First-principles data

We ran PET-OMat-S (machine-learned potential) on rock-salt LaSb (Fm-3m) and found that its unit-cell volume is 280.9 Å³ and its number of atoms in the cell is 8.
We ran DFT-r2SCAN on Nb2RuB2H (P4/mbm) and found that its unit-cell volume is 122.6 Å³, its number of atoms in the cell is 12 and its volume per atom is 10.22 Å³.
When tetragonal GdSc2Ge2 (I4/mmm, tetragonal) is calculated with DFT-r2SCAN, the unit-cell volume (Z = 2) is 222.4 Å³.
When trigonal ordered Hg0.5Zn0.5S0.5Se0.5 (P3m1, trigonal) is calculated with DFT-r2SCAN, the unit-cell volume is 195.2 Å³ and the number of atoms in the cell is 8.